At the PBEsol level, InAs (space group Pa3̄, #205) shows a volume of the unit cell (16 atoms) of 408.9 Å³ and a volume per atom of 25.56 Å³.

At the r2SCAN level, alpha-Y₂NCl₃ shows a unit cell volume of 524.6 Å³ and a number of atoms in the cell of 24.

At the r2SCAN level, B₂PAs (space group Pmc2₁, #26) shows a unit cell volume (8 atoms) of 101.1 Å³.

According to HSE06, IrRhAl4 (space group C2/m) has a unit cell volume of 166.8 Å³, a number of atoms in the cell of 12 and a volume per atom of 13.90 Å³.